Computed values

According to HSE06, on rev-vdW-DF2's cells, trigonal platinum thorium sulfide PtThS2 (space group No. 156) has a HSE06 Eg(ε∥ = +1%) − Eg(ε∥ = 0) of -33.1 meV.